VRu2Ga [P4/mmm] / r²SCAN / volume of the conventional unit cell (4 atoms): 53.70 Å³ / volume per atom: 13.43 Å³
Na₂NiRuO₆ [P2₁/c] / r2SCAN+U / volume of the conventional unit cell: 211.6 Å³ / number of atoms in the cell: 20